We ran r2SCAN on IrRh2RuLa6 [R3, rhombohedral] and found that its ωp is 2.63 eV, its RMS Fermi velocity is 4.01 ×10⁵ m/s, its product of electrical resistivity ρ and carrier mean free path λ is 29.8 ×10⁻¹⁶ Ω m², its ħω_p,min is 2.49 eV, its ħω_p (max) is 2.89 eV and its ρλ product along the best axis is 25.8 ×10⁻¹⁶ Ω m².

We ran r2SCAN on Rh2Ni5Fe4 [P-1, triclinic] and found that its ωp is 4.61 eV, its RMS Fermi velocity is 3.69 ×10⁵ m/s, its product of electrical resistivity ρ and carrier mean free path λ is 12.3 ×10⁻¹⁶ Ω m², its ħω_p,min is 4.47 eV, its ħω_p (max) is 4.80 eV and its ρλ product along the best axis is 10.6 ×10⁻¹⁶ Ω m².

When Ga2Au4Ag3 [C2/m, monoclinic] is calculated with r2SCAN, the ωp is 7.05 eV, the RMS Fermi velocity is 11.4 ×10⁵ m/s, the product of electrical resistivity ρ and carrier mean free path λ is 11.7 ×10⁻¹⁶ Ω m², the ħω_p,min is 6.39 eV, the ħω_p (max) is 7.57 eV and the ρλ product along the best axis is 9.90 ×10⁻¹⁶ Ω m².

We ran r²SCAN+rVV10 on Ta2FeS6 [C2/m, monoclinic] and found that its ωp is 1.57 eV, its RMS Fermi velocity is 3.74 ×10⁵ m/s, its product of electrical resistivity ρ and carrier mean free path λ is 81.6 ×10⁻¹⁶ Ω m², its ħω_p,min is 0.26 eV, its ħω_p (max) is 2.63 eV and its ρλ product along the best axis is 29.6 ×10⁻¹⁶ Ω m².

When Zr2MoIr [Fm-3m] is calculated with r2SCAN, the ωp is 5.56 eV, the RMS Fermi velocity is 4.75 ×10⁵ m/s and the product of electrical resistivity ρ and carrier mean free path λ is 9.83 ×10⁻¹⁶ Ω m².

When Ba8PtP2 [C2/m] is calculated with r2SCAN, the ωp is 0.81 eV, the RMS Fermi velocity is 1.68 ×10⁵ m/s, the product of electrical resistivity ρ and carrier mean free path λ is 137 ×10⁻¹⁶ Ω m², the ħω_p,min is 0.68 eV, the ħω_p (max) is 0.96 eV and the ρλ product along the best axis is 112 ×10⁻¹⁶ Ω m².

We ran r2SCAN on Ti4GaAs [P4/mcc] and found that its ωp is 2.87 eV, its RMS Fermi velocity is 3.36 ×10⁵ m/s, its product of electrical resistivity ρ and carrier mean free path λ is 22.2 ×10⁻¹⁶ Ω m², its ħω_p,min is 2.28 eV, its ħω_p (max) is 3.79 eV and its ρλ product along the best axis is 13.6 ×10⁻¹⁶ Ω m².

When SnPt4Sr2As3 [P-4m2, tetragonal] is calculated with r2SCAN, the ωp is 4.23 eV, the RMS Fermi velocity is 4.80 ×10⁵ m/s, the product of electrical resistivity ρ and carrier mean free path λ is 14.6 ×10⁻¹⁶ Ω m², the ħω_p,min is 3.32 eV, the ħω_p (max) is 4.61 eV and the ρλ product along the best axis is 12.6 ×10⁻¹⁶ Ω m².

When Ag3HfCl8 [C222] is calculated with r²SCAN+rVV10, the ωp is 1.65 eV, the RMS Fermi velocity is 2.61 ×10⁵ m/s, the product of electrical resistivity ρ and carrier mean free path λ is 57.9 ×10⁻¹⁶ Ω m², the ħω_p,min is 0.13 eV, the ħω_p (max) is 2.07 eV and the ρλ product along the best axis is 33.2 ×10⁻¹⁶ Ω m².

When Sn2Zn2Ag7 [Cm, monoclinic] is calculated with r2SCAN, the ωp is 5.25 eV, the RMS Fermi velocity is 9.08 ×10⁵ m/s, the product of electrical resistivity ρ and carrier mean free path λ is 17.1 ×10⁻¹⁶ Ω m², the ħω_p,min is 5.05 eV, the ħω_p (max) is 5.54 eV and the ρλ product along the best axis is 15.2 ×10⁻¹⁶ Ω m².

We ran r2SCAN on TbCo3B2 [P6/mmm] and found that its ωp is 3.04 eV, its RMS Fermi velocity is 3.31 ×10⁵ m/s, its product of electrical resistivity ρ and carrier mean free path λ is 19.6 ×10⁻¹⁶ Ω m², its ħω_p,min is 2.04 eV, its ħω_p (max) is 4.40 eV and its ρλ product along the best axis is 9.66 ×10⁻¹⁶ Ω m².

We ran r2SCAN on Zn8Rh2Ni [Immm, orthorhombic] and found that its ωp is 5.00 eV, its RMS Fermi velocity is 6.52 ×10⁵ m/s, its product of electrical resistivity ρ and carrier mean free path λ is 13.5 ×10⁻¹⁶ Ω m², its ħω_p,min is 3.55 eV, its ħω_p (max) is 6.13 eV and its ρλ product along the best axis is 9.50 ×10⁻¹⁶ Ω m².

We ran r2SCAN on La2Ru2Sn [C2/c] and found that its ωp is 1.95 eV, its RMS Fermi velocity is 3.27 ×10⁵ m/s, its product of electrical resistivity ρ and carrier mean free path λ is 44.5 ×10⁻¹⁶ Ω m², its ħω_p,min is 1.46 eV, its ħω_p (max) is 2.32 eV and its ρλ product along the best axis is 31.9 ×10⁻¹⁶ Ω m².

When Ni2La2AsP [P-6m2, hexagonal] is calculated with r2SCAN, the ωp is 2.65 eV, the RMS Fermi velocity is 3.96 ×10⁵ m/s, the product of electrical resistivity ρ and carrier mean free path λ is 28.5 ×10⁻¹⁶ Ω m², the ħω_p,min is 1.73 eV, the ħω_p (max) is 3.01 eV and the ρλ product along the best axis is 22.8 ×10⁻¹⁶ Ω m².

We ran r2SCAN on MoTiP [P-62m, hexagonal] and found that its ωp is 2.42 eV, its RMS Fermi velocity is 3.09 ×10⁵ m/s, its product of electrical resistivity ρ and carrier mean free path λ is 28.6 ×10⁻¹⁶ Ω m², its ħω_p,min is 2.00 eV, its ħω_p (max) is 3.11 eV and its ρλ product along the best axis is 17.7 ×10⁻¹⁶ Ω m².

We ran r2SCAN on In4Au3PtBa2 [P-4m2, tetragonal] and found that its ωp is 4.36 eV, its RMS Fermi velocity is 6.07 ×10⁵ m/s, its product of electrical resistivity ρ and carrier mean free path λ is 16.6 ×10⁻¹⁶ Ω m², its ħω_p,min is 3.50 eV, its ħω_p (max) is 4.72 eV and its ρλ product along the best axis is 13.8 ×10⁻¹⁶ Ω m².

When Ir4Ba3Si16 [I4/mmm, tetragonal] is calculated with r2SCAN, the ωp is 3.30 eV, the RMS Fermi velocity is 3.91 ×10⁵ m/s, the product of electrical resistivity ρ and carrier mean free path λ is 19.2 ×10⁻¹⁶ Ω m², the ħω_p,min is 2.94 eV, the ħω_p (max) is 3.47 eV and the ρλ product along the best axis is 18.0 ×10⁻¹⁶ Ω m².

When Zr13Sc3 [Amm2, orthorhombic] is calculated with r2SCAN, the ωp is 3.72 eV, the RMS Fermi velocity is 2.89 ×10⁵ m/s, the product of electrical resistivity ρ and carrier mean free path λ is 11.2 ×10⁻¹⁶ Ω m², the ħω_p,min is 3.63 eV, the ħω_p (max) is 3.80 eV and the ρλ product along the best axis is 10.2 ×10⁻¹⁶ Ω m².

When AlPtRhHf [I-4m2, tetragonal] is calculated with r2SCAN, the ωp is 2.64 eV, the RMS Fermi velocity is 5.02 ×10⁵ m/s, the product of electrical resistivity ρ and carrier mean free path λ is 38.1 ×10⁻¹⁶ Ω m², the ħω_p,min is 2.03 eV, the ħω_p (max) is 3.57 eV and the ρλ product along the best axis is 22.9 ×10⁻¹⁶ Ω m².

We ran r2SCAN on Zn3Au4Ag [P4/mmm, tetragonal] and found that its ωp is 8.39 eV, its RMS Fermi velocity is 13.1 ×10⁵ m/s, its product of electrical resistivity ρ and carrier mean free path λ is 9.36 ×10⁻¹⁶ Ω m², its ħω_p,min is 8.06 eV, its ħω_p (max) is 8.55 eV and its ρλ product along the best axis is 8.96 ×10⁻¹⁶ Ω m².

We ran r2SCAN on Pa9O2N14 [P-3, trigonal] and found that its ωp is 1.17 eV, its RMS Fermi velocity is 1.18 ×10⁵ m/s, its product of electrical resistivity ρ and carrier mean free path λ is 46.7 ×10⁻¹⁶ Ω m², its ħω_p,min is 1.13 eV, its ħω_p (max) is 1.25 eV and its ρλ product along the best axis is 36.5 ×10⁻¹⁶ Ω m².

We ran r2SCAN on Bi2GaIn8 [Immm, orthorhombic] and found that its ωp is 5.42 eV, its RMS Fermi velocity is 8.83 ×10⁵ m/s, its product of electrical resistivity ρ and carrier mean free path λ is 15.8 ×10⁻¹⁶ Ω m², its ħω_p,min is 5.27 eV, its ħω_p (max) is 5.58 eV and its ρλ product along the best axis is 14.8 ×10⁻¹⁶ Ω m².

When Sc4Mg3Pt [P4/mmm] is calculated with r2SCAN, the ωp is 3.33 eV, the RMS Fermi velocity is 3.71 ×10⁵ m/s, the product of electrical resistivity ρ and carrier mean free path λ is 18.0 ×10⁻¹⁶ Ω m², the ħω_p,min is 3.21 eV, the ħω_p (max) is 3.38 eV and the ρλ product along the best axis is 17.3 ×10⁻¹⁶ Ω m².

We ran r2SCAN on Ir2Rh5Co [I4/mmm, tetragonal] and found that its ωp is 4.72 eV, its RMS Fermi velocity is 3.41 ×10⁵ m/s, its product of electrical resistivity ρ and carrier mean free path λ is 8.31 ×10⁻¹⁶ Ω m², its ħω_p,min is 4.65 eV, its ħω_p (max) is 4.75 eV and its ρλ product along the best axis is 8.27 ×10⁻¹⁶ Ω m².